1. ordered MgSi$_{0.5}$Ge$_{0.5}$O$_{3}$ (No. 8): SevenNet-l3i5 (machine-learned potential) volume of the unit cell (20 atoms) 216.7 Å³
2. Ba$_{2}$Au$_{6}$AgZn (No. 12): DFT (r2SCAN) volume of the unit cell (Z = 2) 505.7 Å³
3. Hf$_{2}$TaCu (No. 123): DFT (r2SCAN) volume of the unit cell (Z = 1) 74.10 Å³
4. Zn12SbAs7O24 (P1): DFT (r2SCAN) volume of the unit cell (Z = 1) 685.4 Å³
5. InGaPSb (No. 6): DFT-PBEsol volume of the unit cell 214.4 Å³, number of formula units Z 2
6. MnScO$_{3}$ (No. 2): r2SCAN+U+rVV10 volume of the unit cell 109.9 Å³, number of formula units Z 2, volume per atom 10.99 Å³
7. In$_{2}$Ga$_{3}$N$_{5}$ (No. 160): DFT (r2SCAN) volume of the unit cell (hexagonal axes) 392.5 Å³, number of formula units Z 3
8. GdLaO$_{3}$ (No. 156): MACE-MPA-0 (machine-learned potential) volume of the unit cell 77.58 Å³, number of formula units Z 1
9. C49 HfGe$_{2}$: DFT-PBEsol volume of the unit cell (12 atoms) 208.9 Å³, volume per atom 17.41 Å³
10. Sr$_{2}$SnTiO$_{6}$ (No. 225): DFT-PBEsol volume of the unit cell 504.5 Å³, number of formula units Z 4
11. PtNb$_{2}$Te$_{6}$ (No. 12): rev-vdW-DF2 volume of the unit cell 474.0 Å³, number of formula units Z 2
12. ScGa$_{5}$As (No. 10): DFT (r2SCAN) volume of the unit cell 1382 Å³, number of atoms in the cell 70
13. CaBr2Cl2 (P-1): DFT (r2SCAN) volume of the unit cell (10 atoms) 297.3 Å³
14. gamma-AlO(OH) (No. 36): PBE0 volume of the unit cell 128.6 Å³, number of atoms in the cell 16
15. Ca$_{3}$SrTaNbO$_{9}$ (No. 156): DFT (r2SCAN) volume of the unit cell 225.8 Å³, number of atoms in the cell 15
16. Hf6WSi (Pm-3): DFT (r2SCAN) volume of the unit cell 158.8 Å³, number of formula units Z 1, volume per atom 19.84 Å³
17. Zr$_{5}$Mo (No. 65): hybrid DFT (HSE06) volume of the unit cell 263.1 Å³, number of formula units Z 2
18. AlNbRu2Co2 (Imm2): PET-OMat-S (machine-learned potential) volume of the unit cell 166.0 Å³, number of formula units Z 2, volume per atom 13.83 Å³
19. SrZrO3 (R-3): DFT-PBEsol volume of the unit cell (hexagonal axes, Z = 6) 441.4 Å³
20. Cu$_{4}$Au$_{3}$Ga (No. 71): DFT (r2SCAN) volume of the unit cell (Z = 2) 228.3 Å³
21. CsIn$_{2}$I$_{3}$ (No. 15): r2SCAN+rVV10 volume of the unit cell (24 atoms) 1104 Å³
22. BaIrO3 (Pnma): DFT (r2SCAN) volume of the unit cell (Z = 4) 297.6 Å³
23. Y$_{6}$CrO$_{12}$ (No. 148): DFT (r2SCAN) volume of the unit cell (hexagonal axes, 57 atoms) 749.0 Å³
24. CuAu-ordered GaInP$_{2}$: DFT-PBEsol volume of the unit cell 90.54 Å³, number of formula units Z 1